DFT results

Q: What does r²SCAN+rVV10 give for trigonal BaMnP₂Se₈ [P3̄]?
A: The degree of transport spin polarisation is 97 %.